{"compound": "Hf3Fe4Ge2Si2", "space_group": "Immm, no. 71", "method": "r²SCAN", "E_hull [meV atom⁻¹]": 24, "cohesive energy [eV atom⁻¹]": 5.51, "DOS(E_F) [per eV per atom]": 0.49, "unrenormalised electronic heat capacity coefficient [mJ/(mol K²)]": 12.8, "mass density [g cm⁻³]": 9.82, "formation energy with SOC [eV atom⁻¹]": -0.523}
{"compound": "Hf2Se", "space_group": "P6_3/mmc, no. 194", "method": "r²SCAN", "E_hull [meV atom⁻¹]": 0.0, "cohesive energy [eV atom⁻¹]": 6.02, "DOS(E_F) [per eV per atom]": 0.35, "unrenormalised electronic heat capacity coefficient [mJ/(mol K²)]": 2.49, "mass density [g cm⁻³]": 11.56, "formation energy with SOC [eV atom⁻¹]": -0.931}
{"compound": "YCoP", "space_group": "I41md", "method": "r²SCAN", "E_hull [meV atom⁻¹]": 163, "cohesive energy [eV atom⁻¹]": 5.16, "DOS(E_F) [per eV per atom]": 0.72, "unrenormalised electronic heat capacity coefficient [mJ/(mol K²)]": 5.10, "mass density [g cm⁻³]": 5.91}
{"compound": "Rb2TeSe2", "space_group": "Cmc2_1, no. 36", "method": "r2SCAN+rVV10", "lattice vibrational entropy at 50 K [J/(mol K)]": 53.0, "lattice vibrational entropy at 100 K [J/(mol K)]": 117.0, "lattice vibrational entropy at 200 K [J/(mol K)]": 195.5, "lattice vibrational entropy at 298 K [J/(mol K)]": 244.0, "lattice vibrational entropy at 600 K [J/(mol K)]": 330.0, "lattice vibrational entropy at 1000 K [J/(mol K)]": 393.5}
{"compound": "MgRhIrSi", "space_group": "F-43m, no. 216", "method": "r²SCAN", "E_hull [meV atom⁻¹]": 38, "cohesive energy [eV atom⁻¹]": 5.43, "DOS(E_F) [per eV per atom]": 0.33, "unrenormalised electronic heat capacity coefficient [mJ/(mol K²)]": 3.08, "mass density [g cm⁻³]": 10.87, "formation energy with SOC [eV atom⁻¹]": -0.683}
{"compound": "CoP2O6", "space_group": "C2/c, no. 15", "method": "r2SCAN+U", "lattice vibrational entropy at 50 K [J/(mol K)]": 7.2, "lattice vibrational entropy at 100 K [J/(mol K)]": 30.6, "lattice vibrational entropy at 200 K [J/(mol K)]": 85.5, "lattice vibrational entropy at 298 K [J/(mol K)]": 135.0, "lattice vibrational entropy at 600 K [J/(mol K)]": 252.0, "lattice vibrational entropy at 1000 K [J/(mol K)]": 355.5}
{"compound": "ZrNbRe2", "space_group": "P4/mmm, no. 123", "method": "PBEsol+DMFT", "linear specific heat coefficient γ [mJ/(mol K²)]": 5.500}
{"compound": "AgScSbS4", "space_group": "Imma, no. 74", "method": "r²SCAN", "E_hull [meV atom⁻¹]": 23, "cohesive energy [eV atom⁻¹]": 3.95, "DOS(E_F) [per eV per atom]": 0.30, "unrenormalised electronic heat capacity coefficient [mJ/(mol K²)]": 5.04, "mass density [g cm⁻³]": 4.22, "formation energy with SOC [eV atom⁻¹]": -0.907}
{"compound": "Ca12P5N2", "space_group": "C2/m, no. 12", "method": "r2SCAN+rVV10", "E_hull [meV atom⁻¹]": 79, "cohesive energy [eV atom⁻¹]": 3.97, "DOS(E_F) [per eV per atom]": 0.27, "unrenormalised electronic heat capacity coefficient [mJ/(mol K²)]": 12.3, "mass density [g cm⁻³]": 2.26}
{"compound": "Cu5Co7", "space_group": "P3m1, no. 156", "system": "on the lattice of Rh5Co7", "method": "PBEsol+DMFT", "linear specific heat coefficient γ [mJ/(mol K²)]": 226.9}
{"compound": "MgRh3C", "space_group": "Pm-3m", "method": "r²SCAN", "E_hull [meV atom⁻¹]": 0.0, "cohesive energy [eV atom⁻¹]": 5.40, "DOS(E_F) [per eV per atom]": 0.69, "unrenormalised electronic heat capacity coefficient [mJ/(mol K²)]": 8.20, "mass density [g cm⁻³]": 8.72}
{"compound": "NbRu", "space_group": "Pmmn, no. 59", "method": "PBEsol+DMFT", "linear specific heat coefficient γ [mJ/(mol K²)]": 7.356}
{"compound": "β-TeI", "method": "r2SCAN+rVV10", "C_V at 50 K [J/(mol K)]": 31.8, "C_V at 100 K [J/(mol K)]": 43.4, "C_V at 200 K [J/(mol K)]": 48.0, "C_V at 298 K [J/(mol K)]": 49.0, "C_V at 600 K [J/(mol K)]": 49.6, "C_V at 1000 K [J/(mol K)]": 49.8}
{"compound": "Y3Ni4Zn2", "space_group": "C2/m", "method": "r²SCAN", "E_hull [meV atom⁻¹]": 15, "cohesive energy [eV atom⁻¹]": 4.18, "DOS(E_F) [per eV per atom]": 0.63, "unrenormalised electronic heat capacity coefficient [mJ/(mol K²)]": 13.41, "mass density [g cm⁻³]": 6.68}
{"compound": "YMgPd2", "space_group": "Fm-3m, no. 225", "method": "r²SCAN", "E_hull [meV atom⁻¹]": 28, "cohesive energy [eV atom⁻¹]": 4.30, "DOS(E_F) [per eV per atom]": 0.48, "unrenormalised electronic heat capacity coefficient [mJ/(mol K²)]": 4.52, "mass density [g cm⁻³]": 7.14}
{"compound": "orthorhombic La3Ni2O7", "space_group": "Cmcm, no. 63", "method": "r2SCAN+U", "E_hull [meV atom⁻¹]": 5, "DOS(E_F) [per eV per atom]": 0.12, "unrenormalised electronic heat capacity coefficient [mJ/(mol K²)]": 3.4, "mass density [g cm⁻³]": 7.06}
{"compound": "Zr5Ge3P", "space_group": "P6_3/mcm, no. 193", "method": "r²SCAN", "E_hull [meV atom⁻¹]": 0.0, "cohesive energy [eV atom⁻¹]": 5.89, "DOS(E_F) [per eV per atom]": 0.38, "unrenormalised electronic heat capacity coefficient [mJ/(mol K²)]": 8.01, "mass density [g cm⁻³]": 6.93}
{"compound": "Ni2CuAl5", "space_group": "P2, no. 3", "system": "on the lattice of Ni2AgAl5", "method": "PBEsol+DMFT", "linear specific heat coefficient γ [mJ/(mol K²)]": 7.032}
{"compound": "Sr2HoSbO6", "space_group": "P21/c", "method": "r²SCAN", "lattice vibrational entropy at 50 K [J/(mol K)]": 17, "lattice vibrational entropy at 100 K [J/(mol K)]": 65, "lattice vibrational entropy at 200 K [J/(mol K)]": 158, "lattice vibrational entropy at 298 K [J/(mol K)]": 232, "lattice vibrational entropy at 600 K [J/(mol K)]": 386, "lattice vibrational entropy at 1000 K [J/(mol K)]": 509}
{"compound": "Gd3Ni6Ga2", "space_group": "Im-3m, no. 229", "method": "r²SCAN", "E_hull [meV atom⁻¹]": 0.0, "cohesive energy [eV atom⁻¹]": 4.63, "DOS(E_F) [per eV per atom]": 0.37, "unrenormalised electronic heat capacity coefficient [mJ/(mol K²)]": 9.5, "mass density [g cm⁻³]": 9.13}
{"compound": "a-GeSbS (atomic ratio Ge:Sb:S = 49:15:36)", "method": "r2SCAN+rVV10", "remark": "a learned potential made the glass", "S_vib(300 K) [k_B per atom]": 4.25, "energy of zero-point motion [meV atom⁻¹]": 32.7}
{"compound": "TiTaN2", "space_group": "P-3m1, no. 164", "method": "PET-OMAD-S (machine-learned potential)", "S(298.15 K) [J/(mol K)]": 74.80}
{"compound": "CeYbSi2O7", "space_group": "C2, no. 5", "method": "r2SCAN+U", "E_hull [meV atom⁻¹]": 2, "DOS(E_F) [per eV per atom]": 0.90, "unrenormalised electronic heat capacity coefficient [mJ/(mol K²)]": 23.2, "mass density [g cm⁻³]": 5.41}
{"compound": "murdochite-type Ni6MnO8", "space_group": "Fm-3m, no. 225", "method": "r2SCAN+U, quasi-harmonic to first order, at constant pressure, with the electrons' part, if any", "constant-pressure heat capacity C_p at 300 K calculated with r2SCAN+U [J/(mol K)]": 296}
{"compound": "Ba4LaTi5O15", "space_group": "C2/m, no. 12", "method": "r2SCAN+U", "E_hull [meV atom⁻¹]": 0.0, "DOS(E_F) [per eV per atom]": 0.14, "unrenormalised electronic heat capacity coefficient [mJ/(mol K²)]": 8.2, "mass density [g cm⁻³]": 6.13}
{"compound": "B2 MgPd", "method": "r2SCAN, harmonic", "band-edge frequency ratio f_upper/f_lower of the first phononic bandgap calculated with r2SCAN (1 if no gap exists)": 1.69, "r2SCAN ZPE [meV atom⁻¹]": 33.7, "lattice vibrational entropy (r2SCAN, T = 298 K) [J/(mol K)]": 65.0}
{"compound": "spinel ZnGa2O4", "space_group": "Fd-3m", "method": "r²SCAN", "C_V at 50 K [J/(mol K)]": 13.3, "C_V at 100 K [J/(mol K)]": 46.2, "C_V at 200 K [J/(mol K)]": 101.5, "C_V at 298 K [J/(mol K)]": 131.6, "C_V at 600 K [J/(mol K)]": 161.7, "C_V at 1000 K [J/(mol K)]": 169.4}
{"compound": "Rb2PdH4", "space_group": "P4_2/mnm, no. 136", "method": "r²SCAN", "lattice vibrational entropy at 50 K [J/(mol K)]": 39.2, "lattice vibrational entropy at 100 K [J/(mol K)]": 82.6, "lattice vibrational entropy at 200 K [J/(mol K)]": 137.9, "lattice vibrational entropy at 298 K [J/(mol K)]": 177.1, "lattice vibrational entropy at 600 K [J/(mol K)]": 262.5, "lattice vibrational entropy at 1000 K [J/(mol K)]": 338.1}
{"compound": "Y2RuIn8", "space_group": "P4/mmm, no. 123", "method": "r²SCAN", "E_hull [meV atom⁻¹]": 0.0, "cohesive energy [eV atom⁻¹]": 3.52, "DOS(E_F) [per eV per atom]": 0.34, "unrenormalised electronic heat capacity coefficient [mJ/(mol K²)]": 8.7, "mass density [g cm⁻³]": 7.70}
{"compound": "Sc2RuIr", "space_group": "Fm-3m, no. 225", "method": "PBEsol+DMFT", "linear specific heat coefficient γ [mJ/(mol K²)]": 4.584}
{"compound": "Ca4Co3Ir3Pb2", "space_group": "R-3m, no. 166", "system": "+3% biaxial strain in the (0001) plane, other dimensions held", "method": "PBEsol+DMFT", "linear specific heat coefficient γ [mJ/(mol K²)]": 371.6}
{"compound": "a-B25P10.7O64.3", "method": "r2SCAN+rVV10", "remark": "a learned potential made the glass", "S_vib(300 K) [k_B per atom]": 1.52, "energy of zero-point motion [meV atom⁻¹]": 122}